Formula	Symmetry	System	Theory	Result
CaCo2Si	R-3m	-	DFT (r2SCAN)	plasma energy ħω_p 4.29 eV; rms band velocity at the Fermi level 6.33 ×10⁵ m/s; interconnect figure of merit ρλ 20.4 ×10⁻¹⁶ Ω m²; minimum plasma energy ħω_p 0.65 eV; maximum Drude plasma frequency 5.23 eV; ρ_0λ along the best axis 14.0 ×10⁻¹⁶ Ω m²
C10H13Cl3N4Ni	Cc, No. 9	-	r2SCAN+rVV10	mean atomic volume 11 A^3/atom
half-Heusler YNiSb(100)/cubic BaS(100) junction	-	-	r2SCAN+rVV10	work of separation W_sep 1.36 J/m^2; shortest interfacial contact distance 2.50 angstrom; dipole-induced potential shift at the interface 1.86 eV
ordered Mg0.4Zn0.6S0.2Te0.8	R3m, No. 160	-	DFT (r2SCAN)	mean atomic volume 29 A^3/atom
ScAlN2	P-4m2	-1% biaxial strain in the (110) plane	DD-RSH-CAM	calculated bandgap 3.8 eV
CsO3PbY	P21/m, No. 11	-	r2SCAN+rVV10 shifted to the HSE06 gap	refractive index n (λ → ∞) 2.04; high-frequency dielectric constant 4.15; n(589 nm) 2.10; long-wavelength refractive-index anisotropy 0.109; double refraction for 589 nm light 0.119; Abbe coefficient 23
PdSeS	P212121	-	r2SCAN+rVV10	monolayer thickness t (top to bottom atomic plane) 1.49 angstrom; centre-to-centre layer separation in the crystal 3.82 angstrom; shortest distance between atoms in adjacent layers 3.27 angstrom
Ir2MgRh	Imm2, No. 44	-	DFT (r2SCAN)	stiffness matrix element C11 469 GPa; stiffness matrix element C12 118 GPa; stiffness matrix element C13 164 GPa; stiffness matrix element C22 452 GPa; stiffness matrix element C23 162 GPa; stiffness matrix element C33 441 GPa